At the r2SCAN meta-GGA level, RhPbLiF$_{6}$ (space group P$\bar{3}$1c) shows a conventional cell volume of 254.0 Å³ and a number of formula units Z of 2.
According to PET-OMat-S (machine-learned potential), CoPd3Ni2 (space group C2/m) has a conventional cell volume (Z = 2) of 159.5 Å³.